Calculated properties

We ran r²SCAN on TiGa2Al2 (I4/mmm, no. 139) and found that its volume of the conventional unit cell (Z = 4) is 322.6 Å³.
We ran HSE on LaPSe4 (I4_1/acd, no. 142) and found that its unit cell volume is 2777 Å³, its number of atoms in the cell is 96 and its volume per atom is 28.93 Å³.
When Be4TeS3 (Pm) is calculated with HSE06+D3, the cell volume V is 143.2 Å³ and the number of atoms in the cell is 8.
We ran HSE on LaY2TaO7 (Cmcm, no. 63) and found that its volume of the unit cell is 600.2 Å³ and its number of atoms in the cell is 44.
When KNaTeBr2Cl4 (C2) is calculated with rMS-RPBEl, the volume of the conventional unit cell (Z = 2) is 684.1 Å³ and the volume per atom is 38.00 Å³.
When Mo2NiRh (Cmmm, no. 65) is calculated with HSE, the unit cell volume (8 atoms) is 108.5 Å³.
When RbZn2InBr6 (C2/c, no. 15) is calculated with r2SCAN+rVV10, the cell volume (Z = 4) is 1301 Å³.
When HfZrTi2N4 (P4/mmm, no. 123) is calculated with PET-OMat-S (machine-learned potential), the cell volume is 87.23 Å³ and the number of formula units Z is 1.
When CsAg5Te3 (P42/mnm) is calculated with HSEsol, the conventional cell volume is 963.0 Å³ and the number of atoms in the cell is 36.
We ran PET-OMat-S (machine-learned potential) on Sc2PdAu3 (P4mm, no. 99) and found that its volume of the conventional unit cell (Z = 1) is 110.0 Å³ and its volume per atom is 18.33 Å³.
We ran r²SCAN on Li2MgZnN2 (R3m, no. 160) and found that its unit cell volume (hexagonal axes) is 177.7 Å³ and its number of atoms in the cell is 18.
We ran PBE+D3 on BiSBr (Pnma) and found that its unit cell volume is 359.8 Å³ and its number of atoms in the cell is 12.
When MoNi6Cu (P4/mmm, no. 123) is calculated with r²SCAN, the unit cell volume (8 atoms) is 88.80 Å³.
We ran WC on MgPd2Ga (Fm-3m, no. 225) and found that its conventional cell volume is 238.8 Å³ and its number of formula units Z is 4.
When In4Sb3Se (Cmmm, no. 65) is calculated with GGA-PBEsol, the conventional cell volume (Z = 2) is 427.4 Å³ and the volume per atom is 26.71 Å³.
We ran r²SCAN on La7RhTi7NbSb8O48 (P3, no. 143) and found that its cell volume is 968.4 Å³ and its number of atoms in the cell is 72.